We ran DFT-r2SCAN on rhombohedral Mg₄Rh₂PdAg [#166] and found that its L* (CIELAB colour) is 81, its a* coordinate in CIELAB color space is 0.00, its b* (CIELAB color) is 8 and its metric chroma C*_ab is 8.
We ran DFT-r2SCAN on orthorhombic La₂RhSi [#38] and found that its L* (CIELAB colour) is 78, its a* coordinate in CIELAB color space is -1, its b* (CIELAB color) is 4 and its metric chroma C*_ab is 4.
When tetragonal MoPd₂Zn [#123] is calculated with DFT-r2SCAN, the L* (CIELAB colour) is 81, the a* coordinate in CIELAB color space is 2, the b* (CIELAB color) is 0.00 and the metric chroma C*_ab is 2.
We ran DFT-r2SCAN on tetragonal TaV₂W₂Si₁₀ [#139] and found that its L* (CIELAB colour) is 73, its a* coordinate in CIELAB color space is 0.00, its b* (CIELAB color) is 0.00 and its metric chroma C*_ab is 0.00.
We ran DFT-r2SCAN on orthorhombic HfTiIr₂ [#63] and found that its L* (CIELAB colour) is 77, its a* coordinate in CIELAB color space is 0.00, its b* (CIELAB color) is 4 and its metric chroma C*_ab is 4.
When Sr4Ca4Mg [I4/mmm] is calculated with DFT-r2SCAN, the L* (CIELAB colour) is 89, the a* coordinate in CIELAB color space is -4, the b* (CIELAB color) is 12 and the metric chroma C*_ab is 13.
We ran DFT-r2SCAN on tetragonal TiTaSi₂As₂ [#99] and found that its L* (CIELAB colour) is 75, its a* coordinate in CIELAB color space is 1, its b* (CIELAB color) is -4 and its metric chroma C*_ab is 4.
When rhombohedral Hf₄SnS₈ [#166] is calculated with DFT-r2SCAN, the L* (CIELAB colour) is 55, the a* coordinate in CIELAB color space is 1, the b* (CIELAB color) is -16 and the metric chroma C*_ab is 16.
When cubic La₄Pd₁₂Zn [#229] is calculated with DFT-r2SCAN, the L* (CIELAB colour) is 75, the a* coordinate in CIELAB color space is -2, the b* (CIELAB color) is 0.00 and the metric chroma C*_ab is 2.
When Tm3InN [Pm-3m] is calculated with DFT-r2SCAN, the L* (CIELAB colour) is 78, the a* coordinate in CIELAB color space is -1, the b* (CIELAB color) is 4 and the metric chroma C*_ab is 4.
We ran DFT-r2SCAN on cubic Ni₄InSb₁₂ [#204] and found that its L* (CIELAB colour) is 82, its a* coordinate in CIELAB color space is -1, its b* (CIELAB color) is 0.00 and its metric chroma C*_ab is 1.
When orthorhombic Ti₆Nb₅Pt [#71] is calculated with DFT-r2SCAN, the L* (CIELAB colour) is 81, the a* coordinate in CIELAB color space is 1, the b* (CIELAB color) is 4 and the metric chroma C*_ab is 4.
When orthorhombic LaRuRhB₂ [#22] is calculated with DFT-r2SCAN, the L* (CIELAB colour) is 75, the a* coordinate in CIELAB color space is -2, the b* (CIELAB color) is 0.00 and the metric chroma C*_ab is 2.
When orthorhombic TaRuSi [#46] is calculated with DFT-r2SCAN, the L* (CIELAB colour) is 79, the a* coordinate in CIELAB color space is -3, the b* (CIELAB color) is 3 and the metric chroma C*_ab is 4.
When VAu3 [P4/mmm] is calculated with DFT-r2SCAN, the L* (CIELAB colour) is 81, the a* coordinate in CIELAB color space is 0.00, the b* (CIELAB color) is 2 and the metric chroma C*_ab is 2.
When rhombohedral BaIrPd₂In₄ [#166] is calculated with DFT-r2SCAN, the L* (CIELAB colour) is 76, the a* coordinate in CIELAB color space is 2, the b* (CIELAB color) is 17 and the metric chroma C*_ab is 18.
We ran DFT-r2SCAN on cubic LaFeGa₃ [#221] and found that its L* (CIELAB colour) is 75, its a* coordinate in CIELAB color space is 4, its b* (CIELAB color) is 2 and its metric chroma C*_ab is 4.
We ran DFT-r2SCAN on tetragonal YNi₂RuB [#123] and found that its L* (CIELAB colour) is 80, its a* coordinate in CIELAB color space is 0.00, its b* (CIELAB color) is 4 and its metric chroma C*_ab is 4.
We ran DFT-r2SCAN on monoclinic Pd₈SnAs₂ [#12] and found that its L* (CIELAB colour) is 79, its a* coordinate in CIELAB color space is 1, its b* (CIELAB color) is 6 and its metric chroma C*_ab is 6.
We ran DFT-r2SCAN on tetragonal ZrNi₄P₂ [#136] and found that its L* (CIELAB colour) is 72, its a* coordinate in CIELAB color space is 2, its b* (CIELAB color) is 1 and its metric chroma C*_ab is 2.
We ran r2SCAN+rVV10 on monoclinic LaY₂ScTe₄ [#10] and found that its L* (CIELAB colour) is 52, its a* coordinate in CIELAB color space is 20, its b* (CIELAB color) is 15 and its metric chroma C*_ab is 25.
When hexagonal La₃ScP₅ [#193] is calculated with DFT-r2SCAN, the L* (CIELAB colour) is 69, the a* coordinate in CIELAB color space is -2, the b* (CIELAB color) is 2 and the metric chroma C*_ab is 3.
When orthorhombic Sr₂IrPtIn₄ [#38] is calculated with DFT-r2SCAN, the L* (CIELAB colour) is 74, the a* coordinate in CIELAB color space is 5, the b* (CIELAB color) is -1 and the metric chroma C*_ab is 5.
When Ba2CaReO6 [Fm-3m] is calculated with DFT-r2SCAN, the L* (CIELAB colour) is 43, the a* coordinate in CIELAB color space is 0.00, the b* (CIELAB color) is -8 and the metric chroma C*_ab is 8.